DFT results

ordered Ge0.5Si0.5O2 in #113 was studied in DFT (PBEsol), where its conventional cell volume (12 atoms) equals 103.5 Å³.